We ran r2SCAN+rVV10 on NaTl3In2Br6 (C2/m) and found that its electron density-of-states effective mass is 0.59 mₑ, its 300 K effective density of conduction-band states N_C is 1.1e+19 per cm³, its energy offset of the second conduction band from the first is 0.95 eV, its hole mass is 0.89 mₑ, its hole density-of-states effective mass is 1.4 mₑ and its N_V (300 K) is 4.4e+19 per cm³.

When interstitial C in amorphous LaAlO3 (mean over sites) is calculated with DFT-HSE06 (remark: this method missed its lab check; a learned potential made the glass; only 3 of 6 sites gave a value; often inside a band), the vertical level position in the gap measured from E_V, charge change +2 to +3 is -0.61 eV and the +2 → +3 charge transition level below the conduction band bottom, atoms fixed in the relaxed structure of charge state +2 is 5.88 eV.

When TiSn3Ge4O12 (R-3) is calculated with DFT-r2SCAN, the computed minimum direct band gap is 1.53 eV.

We ran r2SCAN+U on ScCr2VO6 (R3) and found that its O c-axis RMS displacement at 298 K is 0.070 Å and its 298 K rms displacement ⟨u_⊥c²⟩^(1/2) of oxygen atoms is 0.066 Å.

When CdIn4P4Se (R3m) (at 300 K) is calculated with r2SCAN+rVV10, the lattice thermal conductivity κ_L of an individual 100 nm crystallite along the a axis is 7.5 W m⁻¹ K⁻¹, the intragrain lattice thermal conductivity along b for a grain size of 100 nm is 7.5 W m⁻¹ K⁻¹ and the intragranular κ_lat along the c axis (grain size 100 nm) is 2.5 W m⁻¹ K⁻¹.

When the 189Os Mössbauer spectrum of NaHg2OsO4 (I-4m2) is calculated with r2SCAN+rVV10, the osmium isomer shift δ_IS (rel. to Ir-189 source) is -2.53 mm/s.

We ran the study of adsorption in HSE06+D4 (starting from r2SCAN's structures) on a (131) slab of Nb2B3 (Cmcm) and found that its adsorption energy ΔE_H calculated with HSE06+D4 is -0.72 eV, its HSE06-D4 adsorption energy of CO is -1.92 eV and its HSE06+D4 adsorption energy difference ΔE_H* − ΔE_CO* is 1.19 eV.

We ran r2SCAN+rVV10 and r2SCAN on Sr4BiAsO (I4mm) and found that its centre wavenumber of the strongest Raman band is 95 cm-1, its percent area of the most intense Raman band is 45, its Raman scattering efficiency of the most intense mode is 340 ×10⁻⁹ per cm per sr, its differential Raman cross section per unit volume summed over all lines is 750 ×10⁻⁹ per cm per sr and its average high-frequency dielectric constant ε_∞ is 7.35.

When Cs2RuBr5Cl (I4mm) is calculated with r2SCAN+rVV10, the magnetic moment is 0.00 Bohr magnetons per atom.

When CaNi2In9 (P6/mmm) is calculated with DFT-r2SCAN, the product of resistivity and electron mean free path along the least favourable axis is 18.3 ×10⁻¹⁶ Ω m².

When Rb3ScSb2Te6 (C2/m) is calculated with r2SCAN+rVV10, the shortest Sc–Te distance is 2.97 Å, the shortest Sb–Te distance is 3.08 Å and the shortest Rb–Te distance is 3.60 Å.

We ran DFT-r2SCAN on Pu (P63/mmc) and found that its average QTAIM charge of Pu is 0.00 e.

When a neutral Li interstitial defect in Ga4AlP4As (I-4) (30-atom cell) is calculated with DFT (LDA), the computed largest spacing between adjacent energy levels near the Fermi level is 1.377 eV and the computed energy of the lowest unoccupied state relative to the highest occupied state is 0.000 eV.

We ran DFT-r2SCAN on Tm(SeO3)Cl (Pnma) and found that its mean phonon frequency ⟨ω⟩ for Tm atoms is 132 cm-1, its mean phonon frequency ⟨ω⟩ for Se atoms is 260 cm-1, its mean phonon frequency ⟨ω⟩ for Cl atoms is 149 cm-1 and its mean phonon frequency ⟨ω⟩ for O atoms is 439 cm-1.

When Zr3Sb2O10 (Pc) is calculated with DFT-HSE06, the computed electronic band gap is 2.80 eV.

When Sn-doped WSi2(110)/Si(111) interface (Sn on Si site) (1.95×10¹⁴ per cm²) is calculated with DFT-r2SCAN (remark: the contact is strongly strained; an idealized interface; this method failed its lab check), the energy change on moving the impurity from bulk silicon to the interface is -0.30 eV, the energy of segregation to the interface from within WSi2 is -2.45 eV and the partitioning energy (bulk WSi2 minus bulk Si) is 2.15 eV.

When Ti3Ga2N (P4132) is calculated with DFT-r2SCAN, the ħω_p (intraband, unscreened) is 2.33 eV, the ħω of the lowest plasmon is 17.19 eV, the solar-weighted absorptance of an optically thick sample is 49 %, the visible light transmittance of a 10 nm film is 22 % and the average interband contribution to Im(ε) in the 800–2500 nm range is 29.

When NdNi2Cd20 (Fd-3m) is calculated with r2SCAN+DMFT at 600 K with a fixed double counting, paramagnetic (remark: 4f levels left out; 4f moments left out), the DMFT gap in the paramagnetic phase is 0.0 eV, the DMFT mass enhancement is 1.05, the DMFT Sommerfeld coefficient per mole of formula units is 19.8 mJ/(mol K²), the largest instantaneous local magnetic moment along one axis from DMFT is 0.86 μ_B and the largest long-time local moment (z component, paramagnetic DMFT) is 0.05 μ_B.

When Ti2Ge (Pnma) is calculated with DFT-r2SCAN, the V/N is 16.5 Å3/atom.

When F-43m ZnSe(110) on Pnma Sr3GeO(100) is calculated with r2SCAN+rVV10 with HSE06 band edges, the valence-band edge of ZnSe above that of Sr3GeO is -1.91 eV and the conduction-band edge of ZnSe above that of Sr3GeO is -0.226 eV.

When Cu2HgF4 (C2/c) is calculated with DFT-r2SCAN, the average QTAIM charge of Cu is 1.26 e, the average QTAIM charge of Hg is 0.33 e and the average QTAIM charge of F is -0.71 e.

We ran DFT-r2SCAN on Ni4Zn5 (I4/mmm) and found that its C_abs/V of a small sphere in water (400–700 nm) is 19 μm²/μm³ and its C_abs/V of a small sphere in water (700–1350 nm) is 5.6 μm²/μm³.

We ran DFT-r2SCAN on Ru2GaGe (P4/mmm) and found that its real permittivity ε′ at 633 nm is 7.1 and its imaginary part of the dielectric constant at a wavelength of 633 nm is 8.0.

When B20 RuGe (P213) is calculated with MACE-MPA-0 (a learned potential that was trained on PBE), at its own relaxed structure and not DFT's, the enthalpy of formation is -0.29 eV/atom.

We ran r2SCAN+D3(BJ)-ATM on Ca6SO2Cl6 (P-31m) and found that its V/N is 22.6 Å3/atom.

We ran r2SCAN with HSE06 band edges on Au3In deposited on c-BN(110) (remark: this method failed its lab check) and found that its n-SBH is 1.79 eV and its p-SBH is 3.99 eV.

We ran r2SCAN+rVV10 with HSE06 band edges on Se vacancy in Ga2SbSe4 (P4/nnc) and found that its trap level E_t − E_v (0/2+) is 0.79 eV, its trap depth E_c − E_t (0/2+) is 1.69 eV, its trap level E_t − E_v (2-/0) is 1.44 eV, its trap depth E_c − E_t (2-/0) is 1.05 eV, its trap level E_t − E_v (3-/2-) is 1.88 eV and its trap depth E_c − E_t (3-/2-) is 0.60 eV.

We ran PBEsol+DMFT on ScAgTiSe4 (Imma) (on the lattice of ScAgZrSe4) and found that its largest long-lived d-shell local moment in the paramagnetic state is 0.027 μ_B and its largest unscreened (instantaneous) d-shell local moment is 1.430 μ_B.

When Nb2Mo4RuPt (Pmmm) is calculated with DFT (LDA), the density of states within about 0.2 eV of the Fermi energy is 1.097 states/eV per atom.

When Hf3N4 (Pnma) is calculated with DFT-r2SCAN, the enthalpy of formation is -1.87 eV/atom.

When BaTiS3 (Pm-3m) is calculated with WC, the density of states within about 0.2 eV of the Fermi energy is 0.266 states/eV per atom.

We ran DFT-r2SCAN on Na2WO4 (Fd-3m) and found that its electron density-of-states effective mass is 19 mₑ, its 300 K effective density of conduction-band states N_C is 2.1e+21 per cm³, its energy offset of the second conduction band from the first is 0.00 eV, its hole mass is 6.8 mₑ, its hole density-of-states effective mass is 13 mₑ and its N_V (300 K) is 1.1e+21 per cm³.